Computed values

r2SCAN+U run on RaAc2Mn2O7 [I4/mmm] finished: energy above the ground-state hull = 0.0 meV per atom, DOS at E_F = 0.08 per eV per atom, band value of the electronic specific heat coefficient = 2.4 mJ/(mol K²), crystallographic density D_x = 8.73 g/cm³, formation enthalpy with spin-orbit coupling = -2.950 eV atom⁻¹
r²SCAN run on SnAl₁₁Mg₁₇ [#8] finished: energy above the ground-state hull = 28 meV per atom, E_coh per atom = 2.49 eV atom⁻¹, DOS at E_F = 0.31 per eV per atom, band value of the electronic specific heat coefficient = 21.5 mJ/(mol K²), crystallographic density D_x = 2.37 g/cm³, formation enthalpy with spin-orbit coupling = -0.015 eV atom⁻¹
r²SCAN run on Al₂₀Cr₂Ce [#227] finished: energy above the ground-state hull = 0.0 meV per atom, E_coh per atom = 3.76 eV atom⁻¹, DOS at E_F = 0.46 per eV per atom, band value of the electronic specific heat coefficient = 25.1 mJ/(mol K²), crystallographic density D_x = 3.50 g/cm³
r²SCAN run on Ni₄Ti₃Sc [#166] finished: energy above the ground-state hull = 51 meV per atom, E_coh per atom = 4.96 eV atom⁻¹, DOS at E_F = 0.70 per eV per atom, band value of the electronic specific heat coefficient = 13.28 mJ/(mol K²), crystallographic density D_x = 6.22 g/cm³
r2SCAN+rVV10 run on Ag2PbOsCl8 [P2/m] finished: energy above the ground-state hull = 46 meV per atom, E_coh per atom = 3.21 eV atom⁻¹, DOS at E_F = 0.24 per eV per atom, band value of the electronic specific heat coefficient = 6.8 mJ/(mol K²), crystallographic density D_x = 5.10 g/cm³, formation enthalpy with spin-orbit coupling = -0.810 eV atom⁻¹
r²SCAN run on HoNi9In2 [P4/mbm] finished: energy above the ground-state hull = 13 meV per atom, DOS at E_F = 0.77 per eV per atom, band value of the electronic specific heat coefficient = 21.8 mJ/(mol K²), crystallographic density D_x = 9.59 g/cm³, total moment (4f moments not included) = 0.00 μB per formula unit
r²SCAN run on Sn₂LaSr [#123] finished: energy above the ground-state hull = 115 meV per atom, E_coh per atom = 3.80 eV atom⁻¹, DOS at E_F = 0.54 per eV per atom, band value of the electronic specific heat coefficient = 5.08 mJ/(mol K²), crystallographic density D_x = 6.16 g/cm³, formation enthalpy with spin-orbit coupling = -0.744 eV atom⁻¹
r²SCAN run on CaTlH [P4/nmm] finished: energy above the ground-state hull = 0.0 meV per atom, E_coh per atom = 2.69 eV atom⁻¹, DOS at E_F = 0.25 per eV per atom, band value of the electronic specific heat coefficient = 1.80 mJ/(mol K²), crystallographic density D_x = 6.65 g/cm³, formation enthalpy with spin-orbit coupling = -0.552 eV atom⁻¹
r²SCAN run on Y2Zr2GaSb [I4mm] finished: energy above the ground-state hull = 44 meV per atom, E_coh per atom = 4.88 eV atom⁻¹, DOS at E_F = 0.85 per eV per atom, band value of the electronic specific heat coefficient = 12.00 mJ/(mol K²), crystallographic density D_x = 6.13 g/cm³, formation enthalpy with spin-orbit coupling = -0.717 eV atom⁻¹
r2SCAN+U run on Nb₃PuBa₄O₁₂ [#229] finished: energy above the ground-state hull = 47 meV per atom, DOS at E_F = 0.14 per eV per atom, band value of the electronic specific heat coefficient = 6.6 mJ/(mol K²), crystallographic density D_x = 7.07 g/cm³, N(E_F) including spin-orbit coupling = 0.14 per eV per atom
r²SCAN run on CrAl5 [P6322] finished: energy above the ground-state hull = 46 meV per atom, E_coh per atom = 3.66 eV atom⁻¹, DOS at E_F = 0.33 per eV per atom, band value of the electronic specific heat coefficient = 4.62 mJ/(mol K²), crystallographic density D_x = 3.47 g/cm³
r²SCAN run on TiNbSn [P63/mmc] finished: energy above the ground-state hull = 14 meV per atom, E_coh per atom = 5.11 eV atom⁻¹, DOS at E_F = 0.85 per eV per atom, band value of the electronic specific heat coefficient = 6.03 mJ/(mol K²), crystallographic density D_x = 7.81 g/cm³, formation enthalpy with spin-orbit coupling = -0.316 eV atom⁻¹